r²SCAN, harmonic, at constant volume predicts that rhombohedral SiO2 in R32 (element: O) has a r²SCAN-calculated harmonic lattice heat capacity Cv at 298 K of 43.8 J/(mol K). When SiO2 (α-quartz, P3121) is measured, the heat capacity is 43.8 J/(mol K) (single crystal, 298 K).
r²SCAN predicts that WMo3 in R-3m has a CV at 50 K of 17.2 J/(mol K), a CV at 100 K of 56.4 J/(mol K), a CV at 200 K of 85.2 J/(mol K), a CV at 298 K of 92.8 J/(mol K), a CV at 600 K of 98.0 J/(mol K) and a CV at 1000 K of 99.2 J/(mol K).
PBEsol+DMFT predicts that Ir5RhAl6 in Cmmm has a Sommerfeld coefficient γ of 7.58 mJ/(mol K²).
PBEsol gives orthorhombic RuSi in Pnma a lowest q = 0 optical phonon frequency ν_opt (minus sign if imaginary) of 134.3 cm^-1, an orientation-averaged linear thermal expansion coefficient αL(300 K) of 6.477 ppm/K, a Grüneisen γ(300 K) of 1.673, a heat capacity at 300 K under constant pressure of 44.56 J/(mol K) and a 298.15 K entropy of 46.12 J/(mol K).
r²SCAN predicts that rock-salt LiBr has a phonon entropy Sph(50 K) of 9.4 J/(mol K), a phonon entropy Sph(100 K) of 27.6 J/(mol K), a phonon entropy Sph(200 K) of 55.4 J/(mol K), a phonon entropy Sph(298 K) of 73.8 J/(mol K), a phonon entropy Sph(600 K) of 107.8 J/(mol K) and a phonon entropy Sph(1000 K) of 133.0 J/(mol K). Measurements on it find a standard entropy of 74.27 J/(mol K) (298.15 K).
r²SCAN gives monoclinic KV5Se8 in Cm a CV at 50 K of 104 J/(mol K), a CV at 100 K of 225 J/(mol K), a CV at 200 K of 308 J/(mol K), a CV at 298 K of 329 J/(mol K), a CV at 600 K of 344 J/(mol K) and a CV at 1000 K of 347 J/(mol K).
r²SCAN predicts that tetragonal HfSnO4 in I41md has a phonon entropy Sph(50 K) of 7.2 J/(mol K), a phonon entropy Sph(100 K) of 28.2 J/(mol K), a phonon entropy Sph(200 K) of 74.4 J/(mol K), a phonon entropy Sph(298 K) of 115.2 J/(mol K), a phonon entropy Sph(600 K) of 204.6 J/(mol K) and a phonon entropy Sph(1000 K) of 277.2 J/(mol K).
r²SCAN+U gives rhombohedral Mg2CrV3O8 in R-3 a phonon entropy Sph(50 K) of 6 J/(mol K), a phonon entropy Sph(100 K) of 31 J/(mol K), a phonon entropy Sph(200 K) of 116 J/(mol K), a phonon entropy Sph(298 K) of 204 J/(mol K), a phonon entropy Sph(600 K) of 409 J/(mol K) and a phonon entropy Sph(1000 K) of 578 J/(mol K).
r²SCAN predicts that monoclinic MnAs4 in C2/m has an energy above the ground-state hull of 76 meV per atom, a cohesive energy of 3.04 eV/atom, a total DOS at the Fermi energy of 0.40 per eV per atom, a bare linear specific-heat coefficient γb of 4.75 mJ/(mol K²) and a ρ_calc of 5.54 g/cc.
r²SCAN gives orthorhombic Sc2CuB6 in Pbam an energy above the ground-state hull of 8 meV per atom, a cohesive energy of 6.05 eV/atom, a total DOS at the Fermi energy of 0.29 per eV per atom, a bare linear specific-heat coefficient γb of 6.12 mJ/(mol K²) and a ρ_calc of 4.29 g/cc.
PBEsol gives monoclinic CdP4 in P21/c a lowest q = 0 optical phonon frequency ν_opt (minus sign if imaginary) of 31.30 cm^-1, an orientation-averaged linear thermal expansion coefficient αL(300 K) of 8.670 ppm/K, a Grüneisen γ(300 K) of 0.944, a heat capacity at 300 K under constant pressure of 108.80 J/(mol K) and a 298.15 K entropy of 142.45 J/(mol K).
r²SCAN predicts that SrPt3Sb2 in C2/m has an energy above the ground-state hull of 27 meV per atom, a cohesive energy of 4.71 eV/atom, a total DOS at the Fermi energy of 0.45 per eV per atom, a bare linear specific-heat coefficient γb of 6.42 mJ/(mol K²), a ρ_calc of 11.73 g/cc and a formation enthalpy with spin-orbit coupling of -0.688 eV/atom.
r²SCAN gives monoclinic Sc2RhGe3 in Cm an energy above the ground-state hull of 102 meV per atom, a cohesive energy of 4.91 eV/atom, a total DOS at the Fermi energy of 0.51 per eV per atom, a bare linear specific-heat coefficient γb of 7.26 mJ/(mol K²) and a ρ_calc of 6.48 g/cc.
PBEsol+DMFT predicts that rhombohedral Y3VCo8 in R3m has a Sommerfeld coefficient γ of 68.95 mJ/(mol K²).
PBEsol+DMFT predicts that ReMn2Ga in Fm-3m has a Sommerfeld coefficient γ of 7.248 mJ/(mol K²).
PBEsol+DMFT gives MnB4 in Immm (-2.4% biaxial strain in the (100) plane) a Sommerfeld coefficient γ of 13.845 mJ/(mol K²).
self-consistent phonons (a learned potential corrected by r²SCAN+rVV10, on DFT's structure as the potential relaxed it when warm) predicts that Ca2CdBi2 in Pm (temperature: 300) has a vibrational entropy at 300 K from SCPH with an r2SCAN-corrected machine-learning potential of 228.5 J/(mol K) and a degree of anharmonicity σ at 300 K from SCPH with a machine-learned potential corrected to r2SCAN, neglecting zero-point vibrations of 0.26.
r²SCAN+U predicts that TlCoF3 in Pm-3m has a CV at 50 K of 35.5 J/(mol K), a CV at 100 K of 72.0 J/(mol K), a CV at 200 K of 103.5 J/(mol K), a CV at 298 K of 114.0 J/(mol K), a CV at 600 K of 122.0 J/(mol K) and a CV at 1000 K of 123.5 J/(mol K).
PBEsol+DMFT gives V6NiP in P3 a Sommerfeld coefficient γ of 33.624 mJ/(mol K²).
r²SCAN gives tetragonal Mg2Ir5GaSi2 in P4/mbm an energy above the ground-state hull of 38 meV per atom, a cohesive energy of 5.72 eV/atom, a total DOS at the Fermi energy of 0.30 per eV per atom, a bare linear specific-heat coefficient γb of 7.0 mJ/(mol K²), a ρ_calc of 12.78 g/cc and a formation enthalpy with spin-orbit coupling of -0.567 eV/atom.
r²SCAN gives Cs3AuGe4 in Pmmn a CV at 50 K of 119.2 J/(mol K), a CV at 100 K of 164.0 J/(mol K), a CV at 200 K of 188.0 J/(mol K), a CV at 298 K of 194.4 J/(mol K), a CV at 600 K of 198.4 J/(mol K) and a CV at 1000 K of 199.2 J/(mol K).
r²SCAN gives rhombohedral Ba2PdAuAl6 in R-3m an energy above the ground-state hull of 40 meV per atom, a cohesive energy of 3.82 eV/atom, a total DOS at the Fermi energy of 0.24 per eV per atom, a bare linear specific-heat coefficient γb of 5.6 mJ/(mol K²), a ρ_calc of 5.29 g/cc and a formation enthalpy with spin-orbit coupling of -0.512 eV/atom.
r²SCAN, harmonic gives Zr4MoN2 in I4/mmm an upper-to-lower edge frequency ratio of the lowest phonon band gap (r2SCAN, 1 if no gap) of 1.73, a vibrational zero-point energy at the r²SCAN level of 46.9 meV per atom and a phonon entropy at 298 K calculated with r2SCAN of 180.6 J/(mol K).
r²SCAN, harmonic, at constant volume predicts that tetragonal Tc3Co4Si in I4/mmm has a r²SCAN-calculated harmonic lattice heat capacity Cv at 298 K of 181.6 J/(mol K).